When AlInSe2 [Pmmm] (3 + 3 superlattice) is calculated with r²SCAN, the density ρ is 5.187 g/cc, the average nearest-neighbour interatomic distance is 2.632 Å, the lattice constant a is 3.656 Å, the cell length b is 5.685 Å, the c-axis lattice parameter is 13.85 Å and the In–neighbour distance averaged over the 6 closest atoms is 3.224 Å.

When tetragonal Ag2 Al4 Ir1 Pt1 [P4mm] (-1.5% uniaxial deformation along [100]) is calculated with r2SCAN+SOC, the DOS within ~0.2 eV of E_F is 0.268 states/eV per atom, the E_strained − E_unstrained is 1.696 meV/atom and the uniaxial stress (tension positive) is -2.301 GPa.

We ran r²SCAN on orthorhombic Cr1 Zn5 [Cmmm] and found that its average Bader charge of Cr is 0.58 e and its average Bader charge of Zn is -0.12 e.

When orthorhombic Ac3 La1 N4 [Cmmm] is calculated with r²SCAN, the average Bader charge of La is 1.83 e, the average Bader charge of Ac is 1.93 e and the average Bader charge of N is -1.90 e.